Simulation summary

self-consistent phonons (a learned potential corrected by r²SCAN, on DFT's structure as the potential relaxed it when warm) run on barium tantalum copper arsenide Ba3TaCuAs4 (No. 11), temperature: 300 finished: vibrational entropy at 300 K from SCPH with an r2SCAN-corrected machine-learning potential = 387.0 J/(mol K), onset temperature of phonon stability (SCPH, ML potential corrected to r²SCAN) = 0.0 K, anharmonicity measure σ^A at 300 K without zero-point motion (SCPH, r2SCAN-corrected potential) = 0.21
PBEsol, harmonic, at constant volume run on lanthanum tin selenide La2SnSe4 (No. 122), element: Sn finished: constant-volume heat capacity at 298 K (PBEsol, harmonic approximation) = 170.1 J/(mol K)